DFT results

KAg2FeV2O8 [P-3, trigonal] by r2SCAN+U => electron mass (in the ab plane) 3.6 m_e, electron mass (along c) 47 m_e